NaNb3O8 (sodium triniobate) in Ibam by PBEsol, harmonic -> ratio of the lowest phonon gap's upper edge to its lower (1 if there is no gap) by PBEsol 1, zero-point energy by PBEsol 68.2 meV per atom, vibrational entropy at 298 K by PBEsol 230 J/(mol K), harmonic heat capacity at 298 K by PBEsol 227 J/(mol K)
Li2TaP2 in P-3m1 by PBEsol, harmonic -> ratio of the lowest phonon gap's upper edge to its lower (1 if there is no gap) by PBEsol 1.63, zero-point energy by PBEsol 53.2 meV per atom, vibrational entropy at 298 K by PBEsol 121.0 J/(mol K)
K5Na3S4 in P-42m by PBEsol, harmonic -> ratio of the lowest phonon gap's upper edge to its lower (1 if there is no gap) by PBEsol 1, zero-point energy by PBEsol 25.6 meV per atom, vibrational entropy at 298 K by PBEsol 449 J/(mol K)
RbAlGe2O6 in Cmcm by PBEsol, harmonic -> ratio of the lowest phonon gap's upper edge to its lower (1 if there is no gap) by PBEsol 1.06, zero-point energy by PBEsol 74.1 meV per atom, vibrational entropy at 298 K by PBEsol 178 J/(mol K)